## Y2RuPt3Ga4 (P-4m2)
DFT (r2SCAN) results
B0: 141 GPa

## CsPt2Se3 (R-3m)
r2SCAN+rVV10 and r2SCAN results
ν of the strongest IR band: 228 cm-1
intensity of the strongest infrared line: 71.4 km/mol
combined IR intensity of all vibrational modes: 203 km/mol
max. polar LO freq.: 232 cm-1

## PuMgAcO6 (P312, no. 149)
r2SCAN+U results
net magnetization: 0.11 Bohr magnetons per atom

## LiCoGe (P4/nmm)
DFT (r2SCAN) results
nearest-neighbour bond length d(Co–Ge): 2.30 Å
nearest-neighbour bond length d(Li–Ge): 2.77 Å